First-principles data

Q: What does PBE give for Ca3NiGa3Ge2 (calcium nickel gallium germanide) (P-62m)?
A: The theoretical density is 4.87 g/cm3, the energy relative to the most stable decomposition products is 45 meV per atom, the cohesive energy per atom is 3.39 eV atom⁻¹ and the DOS at the Fermi level is 0.33 per eV per atom.